DFT results

We ran r²SCAN, with independent particles on Ru2FeSn in Fm-3m and found that its Im(ñ) of the film at 248 nm is 1.95 and its film refractive index at 248 nm is 1.71.